Li$_{5}$Ni$_{4}$CoO$_{10}$ (C2/m) by r2SCAN+U → magnetic moment 0.20 Bohr magnetons per atom